## Lu₂AlSi₂ (space group Immm)
r2SCAN results
distance between nearest silicon atoms: 2.37 Å
Al–Si nearest-neighbor distance: 2.58 Å
Lu–Si nearest-neighbor distance: 2.92 Å

## ZnGeTeO₆ (space group P4₂nm), V_{O}⁰ center, μ_O at the O-rich limit
r2SCAN results
formation energy E_f: 2.33 eV